Q: What does r²SCAN give for LaCoSi₃ (C2/m)?
A: The modulus of rigidity (G) is 63 GPa and the modulus of elasticity is 159 GPa.

Task: estimate the r²SCAN result for Sr3Au8 (Immm).
Answer: modulus of rigidity (G) 15.3 GPa, modulus of elasticity 42.5 GPa, ν 0.39, crystallographic density Dx 11.4 g cm⁻³, bulk modulus B 55.3 GPa and AU 0.92

Task: estimate the r²SCAN result for Mg₂HfIn (P4/mmm).
Answer: modulus of rigidity (G) 49.1 GPa, modulus of elasticity 120 GPa, ν 0.23, crystallographic density Dx 6.75 g cm⁻³, bulk modulus B 72.8 GPa and AU 0.57

Q: What does r²SCAN give for LiMg2Tl (Fm-3m)?
A: The modulus of rigidity (G) is 20.7 GPa, the modulus of elasticity is 52.9 GPa, the ν is 0.28, the crystallographic density Dx is 5.24 g cm⁻³, the bulk modulus B is 39.3 GPa and the AU is 2.7.